## CoRhRu (space group P3m1)
GGA-PBE results
remark: another spin order may be lower
net magnetic moment: 1.56 μB per formula unit

## Br5CuTl (space group C2/c)
r2SCAN+U+rVV10 results
net magnetic moment: 0.00 μB/formula unit

## CsCl-type CoTi
revPBE+D3 results
total spin moment: 0.8 μB/formula unit

## Cr2S6Ti (space group C2/m)
LDA results
remark: doubtful: the run may have ended in a false, metastable or unconverged electronic or spin state
magnetic moment: 0.00 μB/formula unit